Simulation summary

Q: What does DFT (LDA) give for trigonal CdCsI₆Y (P312)?
A: The cell volume is 414.8 Å³ and the number of atoms in the cell is 9.

Task: estimate the r2SCAN+rVV10 result for cubic Hg₂O₇Ta₂ (Fd3̄m).
Answer: cell volume (Z = 8) 1141 Å³